{"formula": "NbNi5", "sg": "Cmmm", "xc": "r2SCAN+rVV10", "unit cell volume [Å³]": 136.8, "number of formula units Z": 2}
{"formula": "sodium bismuth disulfide", "sg": "I41/amd, no. 141", "xc": "LDA", "unit cell volume [Å³]": 354.2, "number of formula units Z": 4}
{"formula": "In2NSb", "sg": "P3m1", "xc": "optB88-vdW", "unit cell volume (4 atoms) [Å³]": 102.3}
{"formula": "Rb3Tb3TeS8", "sg": "R-3m, no. 166", "xc": "r2SCAN+rVV10", "unit cell volume (hexagonal axes, Z = 3) [Å³]": 1286}
{"formula": "Na2TeBr3Cl3", "sg": "Cm", "xc": "PBEsol", "unit cell volume [Å³]": 543.3, "number of atoms in the cell": 18, "volume per atom [Å³]": 30.18}
{"formula": "SnPbZn2SeTe3", "sg": "Pm, no. 6", "xc": "PBEsol", "unit cell volume (8 atoms) [Å³]": 239.8}
{"formula": "silicon ditelluride", "sg": "P21/c, no. 14", "xc": "r2SCAN+rVV10", "unit cell volume (Z = 4) [Å³]": 404.2}
{"formula": "Ti3SiC", "sg": "Pm-3m, no. 221", "xc": "PBEsol", "unit cell volume (5 atoms) [Å³]": 68.19}